Calculated properties

PbPtBr6 [C2/c] by r2SCAN+rVV10 => mean Bader charge on lead atoms 1.24 e, mean Bader charge on platinum atoms 0.65 e, mean Bader charge on bromine atoms -0.31 e
Li2BaPa2O7 [I4/mmm] by DFT (r2SCAN) => mean Bader charge on lithium atoms 0.91 e, mean Bader charge on barium atoms 1.60 e, mean Bader charge on protactinium atoms 2.93 e, mean Bader charge on oxygen atoms -1.33 e
RaCl2 (radium chloride) [Fm-3m] by r2SCAN+rVV10 => mean Bader charge on radium atoms 1.66 e, mean Bader charge on chlorine atoms -0.83 e
AgBiNiTe3 [Pnma] by r2SCAN+rVV10 => mean Bader charge on silver atoms 0.12 e, mean Bader charge on bismuth atoms 0.57 e, mean Bader charge on nickel atoms -0.01 e, mean Bader charge on tellurium atoms -0.23 e
C10H24N2NiO6 [C2] by r2SCAN+rVV10 => mean Bader charge on nitrogen atoms -1.13 e, mean Bader charge on hydrogen atoms 0.19 e, mean Bader charge on nickel atoms 1.31 e, mean Bader charge on carbon atoms 0.41 e, mean Bader charge on oxygen atoms -1.27 e
Mg6AgZn5 [Cmmm] by DFT (r2SCAN) => mean Bader charge on magnesium atoms 1.55 e, mean Bader charge on silver atoms -1.77 e, mean Bader charge on zinc atoms -1.50 e
La4SiBi2 [I-42d] by r2SCAN+rVV10 => mean Bader charge on lanthanum atoms 1.30 e, mean Bader charge on silicon atoms -1.97 e, mean Bader charge on bismuth atoms -1.62 e
Rh2ZnAl [Pmma] by DFT (r2SCAN) => mean Bader charge on rhodium atoms -1.27 e, mean Bader charge on zinc atoms 0.46 e, mean Bader charge on aluminum atoms 2.09 e
PdF2 (palladium(II) fluoride) [P3_121] by DFT (r2SCAN) => mean Bader charge on palladium atoms 1.17 e, mean Bader charge on fluorine atoms -0.59 e
K2CdSiO4 [Pca2_1] by DFT (r2SCAN) => mean Bader charge on potassium atoms 0.85 e, mean Bader charge on cadmium atoms 1.26 e, mean Bader charge on silicon atoms 3.29 e, mean Bader charge on oxygen atoms -1.56 e
Na5Dy4Si4O16F [I-4] by DFT (r2SCAN) => mean Bader charge on sodium atoms 0.89 e, mean Bader charge on dysprosium atoms 2.25 e, mean Bader charge on silicon atoms 3.30 e, mean Bader charge on oxygen atoms -1.61 e, mean Bader charge on fluorine atoms -0.85 e
Rb4BiPa3O12 [Im-3m] by DFT (r2SCAN) => mean Bader charge on rubidium atoms 0.84 e, mean Bader charge on bismuth atoms 2.56 e, mean Bader charge on protactinium atoms 2.96 e, mean Bader charge on oxygen atoms -1.23 e
Sr2V2OF10 [Cmce] by r2SCAN+U => mean Bader charge on strontium atoms 1.75 e, mean Bader charge on vanadium atoms 2.32 e, mean Bader charge on oxygen atoms -0.65 e, mean Bader charge on fluorine atoms -0.75 e
Y2InSbO7 [Imma] by DFT (r2SCAN) => mean Bader charge on yttrium atoms 2.28 e, mean Bader charge on indium atoms 1.98 e, mean Bader charge on antimony atoms 3.08 e, mean Bader charge on oxygen atoms -1.38 e
Y3O4Br [Cmcm] by DFT (r2SCAN) => mean Bader charge on yttrium atoms 2.20 e, mean Bader charge on oxygen atoms -1.45 e, mean Bader charge on bromine atoms -0.82 e
C13H10BrNO2 [P-1] by r2SCAN+rVV10 => mean Bader charge on carbon atoms 0.23 e, mean Bader charge on hydrogen atoms 0.08 e, mean Bader charge on oxygen atoms -1.17 e, mean Bader charge on nitrogen atoms -1.29 e, mean Bader charge on bromine atoms -0.09 e
C18H17N3S2 [P2_1] by r2SCAN+rVV10 => mean Bader charge on carbon atoms 0.07 e, mean Bader charge on hydrogen atoms 0.09 e, mean Bader charge on nitrogen atoms -1.01 e, mean Bader charge on sulfur atoms 0.10 e
tetragonal manganese metasilicate garnet by r2SCAN+U => mean Bader charge on manganese atoms 1.58 e, mean Bader charge on silicon atoms 3.32 e, mean Bader charge on oxygen atoms -1.63 e
NdCoSi3 [I4mm] by DFT (r2SCAN) => mean Bader charge on neodymium atoms 1.53 e, mean Bader charge on cobalt atoms -0.94 e, mean Bader charge on silicon atoms -0.20 e
VPt8Zn2 [C2/m] by DFT (r2SCAN) => mean Bader charge on vanadium atoms 1.44 e, mean Bader charge on platinum atoms -0.36 e, mean Bader charge on zinc atoms 0.71 e
double perovskite Ca2CrTaO6 by r2SCAN+U => mean Bader charge on calcium atoms 1.60 e, mean Bader charge on chromium atoms 1.90 e, mean Bader charge on tantalum atoms 2.97 e, mean Bader charge on oxygen atoms -1.35 e
TlAgCaF6 [P4_2nm] by DFT (r2SCAN) => mean Bader charge on thallium atoms 1.94 e, mean Bader charge on silver atoms 0.82 e, mean Bader charge on calcium atoms 1.70 e, mean Bader charge on fluorine atoms -0.74 e
KBa3TaO6 [R-3c] by DFT (r2SCAN) => mean Bader charge on potassium atoms 0.79 e, mean Bader charge on barium atoms 1.55 e, mean Bader charge on tantalum atoms 2.91 e, mean Bader charge on oxygen atoms -1.39 e
RbKAu2Te2 [P-3m1] by r2SCAN+rVV10 => mean Bader charge on rubidium atoms 0.79 e, mean Bader charge on potassium atoms 0.80 e, mean Bader charge on gold atoms -0.43 e, mean Bader charge on tellurium atoms -0.36 e